First-principles data

ZrTiSe4 (space group P2/m), -1% uniaxial strain along [010]
functional: LDA
DOS within ~0.2 eV of E_F: 0.239 states/eV per atom

CoPdNi4 (space group Pm)
functional: HSE06
DOS within ~0.2 eV of E_F: 0.238 states/eV per atom
near-E_F spin polarization: -12.27 %
maximum spin magnetic moment on a single atom: 2.172 μ_B

ScAlGe (space group I4/mmm), (001) surface plane, 13.7 Å film
functional: r²SCAN+rVV10
DOS within ~0.2 eV of E_F: 0.424 states/eV per atom

rock salt cadmium telluride (space group Fm-3m), +1.5% biaxial strain in the (111) plane, other dimensions held
functional: optB88-vdW
DOS within ~0.2 eV of E_F: 0.523 states/eV per atom
mean Fermi velocity ⟨v_F⟩: 5.365 10⁵ m/s

AgAlF6 (space group R-3)
functional: r²SCAN+D3(BJ)-ATM
remark: doubtful: a missing or small moment may come from starting with too little spin, or none
DOS within ~0.2 eV of E_F: 1.315 states/eV per atom

CuInSb (space group I4mm)
functional: HSE06
DOS within ~0.2 eV of E_F: 0.321 states/eV per atom

La3RuIn, (10-10) slab, about 13 Å thick (on the ordered crystal's own axes), with Sc for the outermost La
functional: BLYP
DOS within ~0.2 eV of E_F: 0.855 states/eV per atom

Pt2CdCu (space group P4/mmm)
functional: MN15-L
DOS within ~0.2 eV of E_F: 0.358 states/eV per atom
mean Fermi velocity ⟨v_F⟩: 8.264 10⁵ m/s

CuZnGa2 (space group Cmcm), -2% biaxial strain in the (010) plane
functional: HSE12+SOC
DOS within ~0.2 eV of E_F: 0.226 states/eV per atom
strain energy: 5.715 meV/atom
mean biaxial stress (tension positive): -2.389 GPa

Nb3SnC (space group Cmcm), +1% biaxial strain in the (100) plane
functional: PBEsol
remark: doubtful
DOS within ~0.2 eV of E_F: 0.681 states/eV per atom
strain energy: 1.862 meV/atom

TiNiSi4 (space group P4/mmm), -0.8% biaxial strain in the (100) plane
functional: r2SCAN
DOS within ~0.2 eV of E_F: 0.351 states/eV per atom
orientationally averaged unscreened plasma frequency: 3.956 eV
orientationally averaged ρλ figure of merit: 16.22 10⁻¹⁶ Ω m²
strain energy: 1.893 meV/atom
mean biaxial stress (tension positive): -2.541 GPa

Co4Ga3Ge (space group R-3m), on the lattice of Co4Ga3Sn
functional: MVS
DOS within ~0.2 eV of E_F: 0.506 states/eV per atom
near-E_F spin polarization: 6.83 %
maximum spin magnetic moment on a single atom: 0.755 μ_B